Fe3Ni2 (space group Pmna)
functional: MACE-MPA-0 (machine-learned potential)
unit cell volume (Z = 2): 116.8 Å³
volume per atom: 11.68 Å³

BiGaO3 (space group Pc)
functional: r2SCAN+rVV10
unit-cell volume (Z = 2): 128.3 Å³

SnCdO2 (space group #74)
functional: DFT (LDA)
cell volume: 259.3 Å³
number of formula units Z: 4

Li2RaSiSe4 (space group I-42m)
functional: MS0
volume of the unit cell: 419.2 Å³
number of formula units Z: 2

Li2AgBiO4 (space group #15)
functional: DFT-r2SCAN
cell volume V (32 atoms): 405.8 Å³

RbKOsO2F4 (space group Cm)
functional: DFT-r2SCAN
remark: doubtful: two programs disagree under PBEsol
cell volume (Z = 2): 280.6 Å³
volume per atom: 15.59 Å³

ScVSi (space group #129)
functional: DFT-r2SCAN
unit-cell volume: 99.42 Å³
number of atoms in the cell: 6

α-NaBH4 (space group #216)
functional: DFT-PBE
volume of the unit cell (Z = 4): 229.7 Å³

YPdAgAu (space group #216)
functional: DFT-r2SCAN
conventional cell volume (Z = 4): 309.8 Å³
volume per atom: 19.36 Å³

BaMg3ThN4 (space group #166)
functional: DFT-r2SCAN
volume of the unit cell (hexagonal axes): 845.6 Å³
number of formula units Z: 6

BaNbO2N (space group P31)
functional: r2SCANh
volume of the conventional unit cell: 212.0 Å³
number of formula units Z: 3

LaCo2Ge2 (space group #139)
functional: DFT-r2SCAN
unit-cell volume: 170.0 Å³
number of formula units Z: 2